Calculated properties

Ba3Nb4O12 (Im-3m)
functional: DFT (r2SCAN)
ΔEf: -3.11 eV per atom

InSb₂Se (Cm)
functional: r²SCAN+rVV10
real permittivity ε′ at 633 nm: 7.3
Im(ε) at 633 nm: 28